Simulation summary

Formula	Symmetry	Method	Result
strontium germanate	R32, rhombohedral	PBE	unit-cell volume (hexagonal axes, 30 atoms) 395.3 Å³
PtAg3	Pm-3m, cubic	r²SCAN	unit cell volume (4 atoms) 66.52 Å³; volume per atom 16.63 Å³
C14 ReBe2	-	PBE	unit cell volume (12 atoms) 118.2 Å³
In8Ge7O24(CO4)	Cm	revTPSS	unit cell volume (88 atoms) 1112 Å³
Rb2AgGaI6	P2_1/c, monoclinic	r²SCAN+rVV10	conventional cell volume 742.4 Å³; number of formula units Z 2
MoGeSi	Pmc2_1, orthorhombic	PBEsol	unit-cell volume (Z = 4) 176.6 Å³; volume per atom 14.72 Å³
LaAg2Al3	P6/mmm, hexagonal	r²SCAN	unit cell volume 119.1 Å³; number of atoms in the cell 6
KMg4As3	R-3m, rhombohedral	PET-MAD-S 1.6 (machine-learned potential)	unit-cell volume (hexagonal axes) 601.9 Å³; number of atoms in the cell 24
Ba4IrBr4	C2/m, monoclinic	r²SCAN+rVV10	cell volume (18 atoms) 644.9 Å³
Sr2CaF6	Immm, orthorhombic	r²SCAN	cell volume 274.3 Å³; number of formula units Z 2
vanadium tetrachloride	P2/c, monoclinic	r²SCAN+rVV10	unit cell volume (Z = 2) 235.2 Å³
ZnAl	R-3m, rhombohedral	PBE+D3	conventional cell volume (hexagonal axes) 91.15 Å³; number of atoms in the cell 6
TiMoRu2P2	P2_1/m, monoclinic	r²SCAN	unit-cell volume (12 atoms) 163.1 Å³
PbBaZr2O6	P4/mmm, tetragonal	MACE-MPA-0 (machine-learned potential)	unit cell volume (10 atoms) 151.7 Å³
B7PAs2Sb4	R3m, rhombohedral	PET-OMAD-S (machine-learned potential)	cell volume (hexagonal axes) 658.3 Å³; number of formula units Z 3
ZrTa3Si4	Pmmm, orthorhombic	PET-OMat-S (machine-learned potential)	unit-cell volume 131.4 Å³; number of atoms in the cell 8